compound, symmetry, theory, result
La8Si5ON14, P-1, DFT-r2SCAN, hole mass (at 3° from the normal to the bc plane) 0.57 m_e; hole mass (at 3° from b) 3.4 m_e
monoclinic wolframite-type CuWO4, P2/c, DFT-r2SCAN, hole mass (at 31° from c) 1.1 m_e; hole mass (at 31° from the normal to the bc plane) 5.9 m_e
EuCm(PO4)2, I-4m2, DFT-r2SCAN, hole mass (in the ab plane) 34 m_e; hole mass (along c) 7.3 m_e
Cs2KSn2Br7, I4/mmm, r2SCAN+rVV10, hole mass (in the ab plane) 0.11 m_e
MgMn6Nb4O18, P3, r2SCAN+U, hole mass (in the ab plane) 6.6 m_e
Cs2Cu2PaS4, C2/m, r2SCAN+rVV10, hole mass (along b) 0.34 m_e; hole mass (at 20° from c) 3.7 m_e; hole mass (at 5° from [101]) 8.4 m_e
KCaSmBr6, P-31c, r2SCAN+rVV10, hole mass (in the ab plane) 14 m_e; hole mass (along c) 1.2 m_e
C12H12CuN2O6S, C2/c, r2SCAN+rVV10, hole mass (along c) 7.0 m_e
C10H8N2O4S, P-1, r2SCAN+rVV10, hole mass (at 11° from a) 22 m_e
ordered Rb0.5K1.5O, P-4m2, DFT-r2SCAN, hole mass (in the ab plane) 5.8 m_e; hole mass (along c) 3.7 m_e
KEr2Cu3Se5, Cmcm, DFT-r2SCAN, hole mass (along a) 0.29 m_e; hole mass (along c) 1.0 m_e; hole mass (along b) 3.3 m_e
monazite-type lanthanum orthoarsenate, -, DFT-r2SCAN, hole mass (along b) 2.0 m_e; hole mass (at 6° from a) 7.6 m_e; hole mass (at 6° from the normal to the ab plane) 8.1 m_e
Cs2LiPaSe4, P2/m, r2SCAN+rVV10, hole mass (at 17° from c) 0.91 m_e; hole mass (at 17° from the normal to the bc plane) 1.5 m_e; hole mass (along b) 2.5 m_e
C14H14S2, P21, r2SCAN+rVV10, hole mass (along b) 33 m_e; hole mass (at 15° from the normal to the bc plane) 37 m_e
K3AgMgCl6, R-3m, r2SCAN+rVV10, hole mass (in the ab plane) 22 m_e; hole mass (along c) 5.1 m_e
yttrium oxyselenide, I4/mmm, DFT-r2SCAN, hole mass (in the ab plane) 0.45 m_e; hole mass (along c) 3.8 m_e